Calculated properties

rock-salt TiN (Fm-3m) (at 5 GPa) was studied in WC, where its electronic density of states near the Fermi level (within about 0.2 eV) equals 0.397 states/eV per atom and its mean Fermi velocity ⟨vF⟩ equals 7.394 10⁵ m/s. Within DFT (LDA), NaCl-type indium monotelluride (at 6 gigapascals) is found to have an electronic density of states near the Fermi level (within about 0.2 eV) of 0.390 states/eV per atom and a mean Fermi velocity ⟨vF⟩ of 11.67 10⁵ m/s. Within DFT-PBE, LiAlSi (P4/nmm) is found to have an electronic density of states near the Fermi level (within about 0.2 eV) of 0.161 states/eV per atom. Within DFT-PBE, the (110) surface of bcc Fe (Im-3m) (9.8 Å film) is found to have an electronic density of states near the Fermi level (within about 0.2 eV) of 1.122 states/eV per atom, an electron spin polarization in an energy window around EF of 14.65 % and a highest spin moment of any atom of 2.607 μB.